Computed values

Crystal, Space group, Functional, Result
hexagonal TiNbCAs, P63mc, r²SCAN, dNN(Ti–C) 2.18 Å; dNN(Nb–C) 2.24 Å; dNN(Ti–As) 2.62 Å
rhombohedral TlYS2, R-3m, r2SCAN+rVV10, dNN(Y–S) 2.75 Å; dNN(Tl–S) 3.21 Å
monoclinic Ba8CuIn2, C2/m, r²SCAN, dNN(Ba–Cu) 3.44 Å; dNN(Ba–In) 3.56 Å
Pd8Al2S, C2/m, r²SCAN, dNN(Pd–S) 2.38 Å; dNN(Pd–Al) 2.44 Å
monoclinic C16H19OP, Pc, r2SCAN+rVV10, dNN(C–H) 1.08 Å; smallest carbon–carbon separation d_min 1.39 Å; dNN(P–O) 1.50 Å
tetragonal MnCoGe, P4/nmm, r²SCAN, dNN(Co–Ge) 2.36 Å; dNN(Mn–Ge) 2.60 Å
monoclinic Na4Ag3Cl8, C2/m, r²SCAN, dNN(Ag–Cl) 2.57 Å; dNN(Na–Cl) 2.68 Å
orthorhombic BaSb2Te4, Cmcm, r2SCAN+rVV10, dNN(Sb–Te) 2.98 Å; dNN(Ba–Te) 3.37 Å
cubic SrSnB12, Fm-3m, r²SCAN, smallest boron–boron separation d_min 1.70 Å; dNN(Sn–B) 3.08 Å; dNN(Sr–B) 3.08 Å
rhombohedral Cu3TaTeSe3, R3m, r²SCAN, dNN(Ta–Se) 2.44 Å; dNN(Cu–Se) 2.45 Å; dNN(Cu–Te) 2.60 Å
orthorhombic Zr5Ga2Sb2, Cmce, r²SCAN, smallest gallium–gallium separation d_min 2.65 Å; dNN(Zr–Ga) 2.80 Å; dNN(Zr–Sb) 2.95 Å
tetragonal Sc5GaGe2, I4/mcm, r²SCAN, dNN(Sc–Ge) 2.73 Å; dNN(Sc–Ga) 3.01 Å
monoclinic Ag2AlTe3, Cc, r2SCAN+rVV10, dNN(Al–Te) 2.60 Å; dNN(Ag–Te) 2.72 Å
hexagonal AcHBr2, P63/mmc, r2SCAN+rVV10, dNN(Ac–H) 2.47 Å; dNN(Ac–Br) 3.17 Å
rhombohedral ordered CsI0.625Br0.375, R-3m, r2SCAN+rVV10, dNN(Cs–Br) 3.66 Å; dNN(Cs–I) 3.76 Å
monoclinic Ce2OCl3, C2/m, r2SCAN+U, dNN(Ce–O) 2.37 Å; dNN(Ce–Cl) 2.83 Å